AgCu₃O₂ (R3̄m, no. 166), temperature: 600, bands: hse06, doping: 21 by Boltzmann transport at a constant relaxation time (r²SCAN's bands fitted to HSE06's, with spin-orbit coupling) => S (n-type, 10²¹ cm⁻³, 600 K, constant τ) -63 μV/K, conductivity effective mass m*_c at 600 K for an electron concentration of 10²¹ cm⁻³ 1.04 m_e, electron complexity factor at 600 K and n = 10²¹ cm⁻³ 1.1, maximum n-type power factor at 600 K (τ = 10 fs) 16.1 μW/(cm K²), doping-optimised n-type power factor along the most favourable axis at 600 K for a 10 fs scattering time 20.5 μW/(cm K²), best-to-worst-axis S²σ ratio at 600 K, at the electron concentration that maximises the best-axis S²σ 1.5